First-principles data

Formula  Space group  Theory  Cell volume V [Å³]  Number of formula units Z
CsLiSnAs<sub>2</sub>  I-4m2  DFT (r2SCAN)  284.8  2